Calculated properties

Within r²SCAN+rVV10, CsPO2S (P-1, no. 2) (remark: without LO-TO splitting) is found to have a top zone-centre optical mode of 1217 1/cm.

Within r²SCAN+rVV10 with HSE06 band edges, cubic SrTiO3(100)/sulvanite-type Cu3VSe4(100) is found to have a ΔE_v (SrTiO3 relative to Cu3VSe4) of -0.529 eV and a ΔE_c (SrTiO3 relative to Cu3VSe4) of 1.11 eV.

CaNiPN (P4/nmm, no. 129) was studied in r2SCAN meta-GGA, where its mean atomic volume equals 13.4 A^3/atom.

Rh5SnGe (P4/mmm) was studied in r2SCAN meta-GGA, where its 400–700 nm absorption cross section per volume of a sphere in water in the small-particle limit equals 13 μm²/μm³ and its 700–1350 nm absorption cross section per volume of a sphere in water in the small-particle limit equals 4.1 μm²/μm³.